DFT results

r2SCAN+U gives K<sub>3</sub>O<sub>6</sub>Sr<sub>2</sub>U (C2/m, no. 12) a mean electron mass of 4.50 m_e.

HSE06 predicts that KSbTe<sub>2</sub> (R3m, no. 160) has a theoretical smallest direct gap of 1.727 eV and a hole mass (harmonic mean over directions) of 0.762 m_e.

HSE06 gives N replacing O in O<sub>4</sub>Sn<sub>3</sub> (P2<sub>1</sub>/c, no. 14) (Wyckoff 4e, x = 0.1, y = 0.2, z = 0.72) (remark: further charges may be stable) a zero phonon line (electron capture at charge 0) of 1.82 eV, a relaxation energy (electron capture at charge 0) of 0.84 eV, a mean phonon energy (electron capture at charge 0) of 47 meV, a lower bound on the Huang Rhys factor (electron capture at charge 0) of 18.0, a classical barrier to nonradiative capture (electron capture at charge 0) of 0.29 eV and an emission peak if radiative (electron capture at charge 0) of 0.98 eV.

HSE03 gives Pd2FeCo (Imm2) (on the lattice of Mn2FeCo) a theoretical band gap of 0.0 eV.

r2SCAN gives a random substitutional alloy of (Nb<sub>x</sub>Cr<sub>1−x</sub>)<sub>2</sub>AlC (x = 0.25) (P6<sub>3</sub>/mmc, no. 194) a mean nearest neighbour distances (Nb–C) of 2.12 Å and a mean nearest neighbour distances (Cr–C) of 2.02 Å.

r2SCAN predicts that K4SiO4 (P21/c) has an electron Frohlich coupling of 3.49, an electron polaron binding of 153 meV, an electron polaron mass of 1.1 m_e, a hole Frohlich coupling of 21.6 and a mean longitudinal polar phonon of 42 meV.

r2SCAN gives argyrodite-type Ag<sub>7</sub>S<sub>6</sub>Ta (Pc, no. 7) a density of 6.26 g/cm³.

r2SCAN gives CuIrPdZr (Pmmm, no. 47) a permittivity at 633 nm (ε1) of 22 and a permittivity at 633 nm (ε2) of 44.

r2SCAN+rVV10 gives K2ReBr4Cl2 (C2/m) a Neel temperature of 10 K, a mean field temperature of 33 K, a Curie Weiss temperature of -87 K, a magnon bandwidth of 10 meV and a fastest magnon speed of 8.2 km/s.

r2SCAN+DMFT at 600 K with a fixed double counting, paramagnetic gives Sr7Ni2Pd15 (P-3m1) (double counting: fixed, bands: r2scan, kelvin: 600) a paramagnet's gap by DMFT of 0.0 eV, a paramagnet's largest lasting local moment along one axis by DMFT of 0.73 μB and a largest instantaneous local moment along one axis by DMFT of 1.02 μB.

r2SCAN gives AlPd<sub>6</sub>Zr (P4/mmm, no. 123) a shear modulus of 73.5 GPa, a Young's modulus of 195 GPa, a Poisson ratio of 0.32, a density of 10.3 g/cm³, a hydrostatic bulk modulus of 183 GPa and a universal anisotropy index of 0.70.

r2SCAN predicts that NaBa3PaO6 (R-3c) has a rms displacement along one axis at 0 K (Na) of 0.070 Å, a rms displacement along one axis at 0 K (Ba) of 0.037 Å, a rms displacement along one axis at 0 K (Pa) of 0.027 Å and a rms displacement along one axis at 0 K (O) of 0.067 Å.